First-principles data

KCoPO4·H2O (Pc, #7) | r²SCAN+U | total magnetic moment per atom: 0.00 Bohr magnetons per atom